Calculated properties

At the r2SCAN meta-GGA level, orthorhombic Ba3GeO4 [Pmn2_1] shows a calculated density of 5.58 g/cm³.
According to r2SCAN+U, infinite-layer LaNiO2 has a calculated density of 7.19 g/cm³, a decomposition energy (negative if stable) of 230 meV per atom and a D(EF) of 0.11 per eV per atom.
At the vdW-DF3-opt2 level, ZrBi [Cmcm] shows a calculated density of 9.97 g/cm³, a decomposition energy (negative if stable) of 5 meV per atom and a D(EF) of 0.66 per eV per atom.
At the r2SCAN meta-GGA level, monoclinic PbCdSn2S4 [P2/m] shows a calculated density of 5.919 g/cm³, a nearest-neighbor distance averaged over all atoms of 2.852 Å, an a of 7.049 Å, a b of 4.078 Å, a c of 7.092 Å and a ∠(a, c) of the conventional cell of 109.4 degrees.
According to r2SCAN meta-GGA, tetragonal NbMo4Pt2Al [P-4m2] has a calculated density of 11.83 g/cm³, a nearest-neighbor distance averaged over all atoms of 2.542 Å, an a of 4.949 Å, a c of 5.123 Å and a mean distance between the aluminum site and the 14 closest atoms of 2.894 Å.
At the r2SCAN+rVV10 level, monoclinic Na3SnBi2 [C2/m] shows a calculated density of 6.07 g/cm³, a cohesive energy per atom of 2.33 eV atom⁻¹ and a D(EF) of 0.217 per eV per atom.
At the r2SCAN+D3(BJ) level, PdTeSe [P3m1] (3 + 3 superlattice) shows a calculated density of 7.892 g/cm³, a nearest-neighbor distance averaged over all atoms of 2.616 Å, an a of 3.909 Å, a c of 14.93 Å, a Te–neighbour distance averaged over the 3 closest atoms of 2.667 Å and a Se–neighbour distance averaged over the 3 closest atoms of 2.572 Å.
At the r2SCAN meta-GGA level, CaHfNi2 [Fm-3m] shows a calculated density of 8.27 g/cm³, a decomposition energy (negative if stable) of 337 meV per atom, a cohesive energy per atom of 4.49 eV atom⁻¹ and a D(EF) of 0.65 per eV per atom.
According to r2SCAN meta-GGA, tetragonal ZrTa2Al4 [I4/mmm] has a calculated density of 7.64 g/cm³, a decomposition energy (negative if stable) of 28 meV per atom, a cohesive energy per atom of 5.56 eV atom⁻¹ and a D(EF) of 0.23 per eV per atom.
According to r2SCAN+rVV10, monoclinic K4Ba8SbAs3O4 [Pm] has a calculated density of 4.76 g/cm³, a decomposition energy (negative if stable) of 8 meV per atom and a cohesive energy per atom of 3.98 eV atom⁻¹.
At the r2SCAN+U level, monoclinic V2SiO6 [Cm] shows a calculated density of 3.89 g/cm³ and a decomposition energy (negative if stable) of 94 meV per atom.
At the HSE06 hybrid DFT level, trigonal ordered Ga0.5Al0.5Sb [P3m1] shows a calculated density of 4.848 g/cm³, a nearest-neighbor distance averaged over all atoms of 2.662 Å, an a of 4.339 Å, a c of 21.44 Å and a mean distance between the antimony site and the 4 closest atoms of 2.665 Å.
According to r2SCAN+rVV10, amorphous ZrLaOx (Zr:La = 60:40) (remark: a learned potential made the glass) has a mass density (ρ) of 5.76 g/cm³.
At the r2SCAN+rVV10 level, tetragonal CuAuSn [I4/mmm] shows a calculated density of 11.82 g/cm³, a decomposition energy (negative if stable) of 14 meV per atom, a cohesive energy per atom of 3.88 eV atom⁻¹ and a D(EF) of 0.28 per eV per atom.
According to r2SCAN+rVV10, amorphous HfScOx (Hf:Sc = 57:43) (remark: a learned potential made the glass) has a mass density (ρ) of 7.40 g/cm³.
At the r2SCAN meta-GGA level, monoclinic La3CuO5 [P2_1/m] shows a calculated density of 5.74 g/cm³, a decomposition energy (negative if stable) of 94 meV per atom and a cohesive energy per atom of 6.40 eV atom⁻¹.